First-principles data

According to DFT (PBEsol), Fe₂NiPt (P4/mmm) has an aggregate compressional wave velocity V_P of 5.329 km s⁻¹, a polycrystalline shear wave velocity of 2.883 km s⁻¹ and a Debye temperature from elastic wave velocities of 416.8 K.